Calculated properties

[PET-MAD-S 1.6 (machine-learned potential)] In2GaAs2Sb (space group P3m1): unit cell volume (Z = 1) = 171.8 Å³, volume per atom = 28.63 Å³